Computed values

compound & symmetry & theory & result \\
\hline
ScCo2Ga3 & Cmcm & MACE-MPA-0 (machine-learned potential) & cell volume V (Z = 4) 354.8 Å³; volume per atom 14.79 Å³ \\
InN (indium(III) nitride) & - & r²SCAN+D3(BJ)-ATM & unit cell volume 61.93 Å³; number of formula units Z 2; volume per atom 15.48 Å³ \\